DFT results

[r²SCAN] Ti4MoBi (C2/m, No. 12), Pb_Bi, 1 out of 6: electronic DOS in a window of about ±0.4 eV centered on the Fermi energy = 0.782 states/eV per atom
[r²SCAN] HfCo2Zn (P4/mmm, No. 123): V/N = 13.8 A^3/atom
[r²SCAN] Sc6CN2 (C2/m), neutral C vacancy, C-rich: formation energy before geometry optimization = 2.62 eV
[r²SCAN] Cd2BeO3 (Cmc21, No. 36), at a temperature of 600 K: cubic-to-harmonic force ratio in percent at classical thermal displacements = 27, percent of heat-carrying phonon scattering due to four-phonon processes = 20, Wigner coherence term as a percentage of total κL = 18
[r²SCAN] Zr4C2AsS (P-6m2, No. 187): plasma frequency ωp = 3.72 eV, rms band velocity at the Fermi level = 4.81 ×10⁵ m/s, resistivity–mean free path product (ρλ) = 17.9 ×10⁻¹⁶ Ω m², minimum plasma frequency = 2.09 eV, highest plasma frequency ωp in any direction = 4.31 eV, product of resistivity and electron mean free path along the most favourable axis = 13.6 ×10⁻¹⁶ Ω m²
[r2SCAN+rVV10] glassy Ba0.37Zr0.32La0.31O1.475 (remark: a learned potential made the glass): density = 5.59 g cm⁻³
[r²SCAN] SrMgZn2F8 (Cmmm, No. 65): hull distance = 78 meV per atom, atomization energy per atom = 4.36 eV/atom, density = 4.19 g cm⁻³
[r²SCAN] AuGaSi (C2/m, No. 12): bandwidth of hyperbolic dispersion = 0.00 eV, interband ε2 averaged over 800–2500 nm = 33
[r2SCAN+rVV10 and r2SCAN] Tl6SBr4 (P4/mnc, No. 128): average longitudinal optical (LO) phonon energy = 17 meV
[r²SCAN] Mg2RhB6 (Pbam, No. 55): density of states at the Fermi level = 0.070 per eV per atom
[mBEEF] MgCd2ZnSe4 (P-42m), neutral Se vacancy, 32-atom cell: computed largest gap near EF = 2.131 eV, computed energy gap between occupied and unoccupied states = 2.131 eV
[r2SCAN+rVV10] monolayer SnS2/Al (111) interface (remark: the sheet didn't stay whole): Wad (unrelaxed) = 6.586 J m-2, sheet-to-surface distance = 1.638 angstrom, work function Φ of the contact = 4.122 eV, VL shift on addition of the two-dimensional layer = 1.867 eV